W$_2$NiPt$_8$ in C2/m, #12 by DFT (r2SCAN) → hydrostatic bulk modulus 264 GPa
In$_6$AsO$_{12}$ in R$\bar{3}$, #148 by DFT (r2SCAN) → hydrostatic bulk modulus 131 GPa
BaSnSi₂O₆ in Cmcm, #63 by DFT (r2SCAN) → hydrostatic bulk modulus 76.6 GPa
Ru$_3$IrO$_8$ in Immm, #71 by DFT (r2SCAN) → hydrostatic bulk modulus 259 GPa